Computed values

- amorphous As21Ge20Se39S20: r2SCAN with HSE06's shift (remark: a learned potential made the glass; this method failed a lab check: Tauc gap, between like materials) calculated Tauc gap 1.74 eV
- amorphous 70.1HfO2-16.9Al2O3-13Sc2O3 (mol%): r2SCAN with HSE06's shift (remark: a learned potential made the glass) calculated Tauc gap 5.52 eV, refractive index at 633 nm 2.007
- amorphous Hf0.62La0.22Si0.16O1.398N0.328: r2SCAN with HSE06's shift (remark: a learned potential made the glass) calculated Tauc gap 3.986 eV, refractive index at 633 nm 2.128
- amorphous 73SiO2-27MgO (mol%): r2SCAN with HSE06's shift (remark: a learned potential made the glass) calculated Tauc gap 6.467 eV, refractive index at 633 nm 1.520